monoclinic DyP5 [P2_1/m]; r2SCAN; effective hole mass along a direction 12° from the a axis: 0.52 m₀; hole effective mass along [010]: 0.68 m₀; effective hole mass along a direction tilted 12° from the normal to the a–b plane: 1.6 m₀
trigonal LaTiAs2 [P-3m1]; r2SCAN+rVV10; average volume per atom: 23.3 A^3/atom
orthorhombic Mn4Nb8O7 [Cmmm]; r2SCAN; G: 116 GPa; Young's modulus: 289 GPa
hexagonal ScNi2In [P6_3/mmc]; r2SCAN; Sc 3d PDOS at EF (states/eV/Sc atom): 0.78; Ni 3d PDOS at EF (states/eV/Ni atom): 0.60; In 5s PDOS at EF (states/eV/In atom): 0.041; In 5p PDOS at EF (states/eV/In atom): 0.67
orthorhombic CoCu21Ge3 [Cmcm]; r2SCAN; maximum magnetic moment on an individual atom: 1.59 μB; magnetisation μ0M: 0.00 T; absolute DOS spin polarization at EF: 0.00 %; energy gain of the FM state over the most stable alternative spin configuration: -9 meV per magnetic atom
WO3(001) (P4/nmm) covered by Y2BiO2(001) (I4/mmm); r2SCAN+rVV10 (remark: this method failed a lab check: work of separation); ideal work of separation (W_sep): 3.30 J m-2
orthorhombic Cs3FeSe3 [Cmce]; HSE06; calculated band-gap energy: 2.41 eV
monoclinic C10H8CdCl2I2N2 [P2_1/c]; r2SCAN+rVV10; conduction-band effective mass at 19° from the a axis: 4.9 m₀; me* at 19° from the ab-plane normal: 7.4 m₀; me*[010]: 19 m₀
monoclinic Ca3Hf2TaN6 [C2/m]; r2SCAN; average volume per atom: 12.6 A^3/atom
orthorhombic ferrous fluoride (FeF2) [Pbca]; r2SCAN+U; electron effective mass along c: 0.52 m₀; me*[010]: 0.54 m₀; electron mass parallel to the a-axis: 0.61 m₀
orthorhombic La4SnSbN [Cmcm]; r2SCAN+rVV10; electric field gradient (EFG) Vzz at nitrogen nuclei: 3.60 ×10²¹ V/m²; N-site field-gradient asymmetry parameter: 0.02; magnitude of the N quadrupole coupling constant: 1.78 MHz; max. NQR freq. (N): 1.34 MHz
rhombohedral molybdenum sesquioxide (Mo2O3) [R-3c]; r2SCANh; E_f: -1.86 eV atom⁻¹